Crystal & Symmetry & Method & Electrons per atom (filled shells, Sn 5p) & Electrons per atom (filled shells, Br 4p) & Band centre from the valence band top (filled shells, Br 4p) [eV] \\
\hline
RbFe2SnBr8 & P1 & r2SCAN+U+rVV10 & 1.5 & 5.5 & -2.06 \\